{"formula": "ZnIn2GeAs2P2", "sg": "#42", "case": "m/n superlattice, m = 1, n = 1", "xc": "HSE06", "mean bond length at the P site for 4-fold coordination [Å]": 2.473}